crystal, symmetry, system, theory, remark, result, measured
BiTeI, P3m1, -, HSE06 with spin-orbit coupling, -, HSE06 band gap including spin–orbit coupling 0.44 eV, -
Sn₂Hg₅F₁₂, P1̄, -, DFT-HSE06, -, calculated direct gap Eg^dir 2.90 eV, -
NbTiGdN₄, Cmc2₁, -, DFT-r2SCAN, -, calculated density 7.26 g/cm3; formation energy with respect to competing phases -49 meV/atom; atomisation energy per atom 6.42 eV/atom; DOS(EF) 0.03 per eV per atom, -
CuI doped with lithium (10^16.4 cm⁻³) and silver (10^18.4 cm⁻³) and annealed at 200 °C following growth at 200 °C in 10^−3 bar of hydrogen with anion share 1, -, -, VASP (PBEsol with hybrid band edges), "hydrogen from H2 or its compound with the anion, whichever gives it the lower chemical potential", log10 of the hole concentration in cm⁻³ 19.03; log10(compensating charge concentration [cm^-3]) 16.1; log₁₀ solid solubility (cm⁻³) 21.17; chemical potential excess over saturation -0.260 eV, -
CrCd₂O₄, Fd3̄m, "double counting: following, kelvin: 600", "PBEsol+DMFT at 600 K, paramagnetic", -, "DMFT band gap in the paramagnetic phase 1.2 eV; DMFT long-time local moment along one axis in the paramagnetic state, maximum over sites 1.9 μB; largest instantaneous local magnetic moment along one axis from DMFT 2.22 μB", -
Mg₃Sb₂, P3̄m1, at 3 GPa, DFT-PBEsol, doubtful: the gap is so narrow that the bands may be crossed or inverted, calculated band gap 0.08 eV, Mg3Sb2 (P-3m1) at ambient pressure: band gap = 0.82 eV (0 K)
CuRuTa₂, I4/mmm, -, DFT-r2SCAN, -, formation enthalpy -0.09 eV/atom, -
Fe₄CaSrAs₄, Cmmm, -, DFT-PBEsol, -, "near-Fermi-level density of states (DOS, window half-width ≈ 0.4 eV) 0.665 states/eV per atom; shear modulus (VRH average) 59.78 GPa; modulus of elasticity (Hill average) 146.8 GPa; max. Γ phonon freq. (computed cell) 329.2 cm⁻¹; energy of mixing ΔE_mix (reference states: SrFe₂As₂ and CaFe₂As₂, both in space group I4/mmm) 9.311 meV/atom; VRH Poisson's ratio 0.228", -
Mn₂LiF₅, I4₁/amd, -, r2SCAN+U, -, calculated density 3.08 g/cm3, -
anatase TiO₂, I4₁/amd, -, DFT-PBEsol, -, a-axis lattice constant 3.773 Å; lattice parameter c 9.564 Å; calculated density 3.896 g/cm3; avg. NN distance rNN 1.930 Å, "a = 3.79, c = 9.51 Å (anatase), density = 3.894 g/cm³ (anatase, 298 K)"
KCrPO4, Pmn21, -, r2SCAN+U, -, mean atomic volume 15.2 Å3/atom, -
Al₂LiSbN₄, Pc, -, r2SCAN+rVV10, -, calculated density 4.31 g/cm3; formation energy with respect to competing phases 78 meV/atom; atomisation energy per atom 4.78 eV/atom, -